First-principles data

Formula, Space group, Theory, E above hull [meV per atom], Atomization energy per atom [eV atom⁻¹], ρ [g/cm3]
monoclinic Y4Se5S, "C2/m, no. 12", r²SCAN+rVV10, 93, 5.54, 4.68